DFT results

Compound; Space group; System; Theory; Longest center-to-vertex distance in the Mo coordination polyhedron [Å]; Lattice strain perpendicular to the (010) planes [%]
NiCo₃Rh₈Mo₄; Cm; +1% biaxial strain in the (010) plane; GGA-PBEsol; 2.778; -0.715